- barium indium telluride BaIn₂Te₄ in P4/nbm, #125, at 600 K: r²SCAN+rVV10 wavenumber below which vibrational modes carry 50% of the heat current 25 1/cm, wavenumber below which vibrational modes carry 90% of the heat current 76 1/cm
- calcium palladium iridium oxide CaPdIrO₆ in P3̄1c, #163, at 600 K: r²SCAN wavenumber below which vibrational modes carry 50% of the heat current 81 1/cm, wavenumber below which vibrational modes carry 90% of the heat current 159 1/cm
- yttrium zinc titanium oxide Y₂ZnTiO₆ in R3, #146, at 300 K: r²SCAN wavenumber below which vibrational modes carry 50% of the heat current 62 1/cm, wavenumber below which vibrational modes carry 90% of the heat current 148 1/cm
- Ca₂AlSbO₆ in P2₁/c, #14, at 600 K: r²SCAN wavenumber below which vibrational modes carry 50% of the heat current 89 1/cm, wavenumber below which vibrational modes carry 90% of the heat current 379 1/cm
- chalcopyrite BeGeAs₂, at 600 K: r²SCAN wavenumber below which vibrational modes carry 50% of the heat current 57 1/cm, wavenumber below which vibrational modes carry 90% of the heat current 132 1/cm
- niobium vanadium oxide NbV₂O₆ in P1, #1, at 300 K: r²SCAN+U wavenumber below which vibrational modes carry 50% of the heat current 76 1/cm, wavenumber below which vibrational modes carry 90% of the heat current 230 1/cm
- ordered Hg₀.₅Cd₀.₅Te in P4̄m2, #115, at 300 K: r²SCAN+rVV10 wavenumber below which vibrational modes carry 50% of the heat current 25 1/cm, wavenumber below which vibrational modes carry 90% of the heat current 79 1/cm
- Ru₂Al₃ intermetallic in I4/mmm, #139, at 300 K: r²SCAN wavenumber below which vibrational modes carry 50% of the heat current 93 1/cm, wavenumber below which vibrational modes carry 90% of the heat current 198 1/cm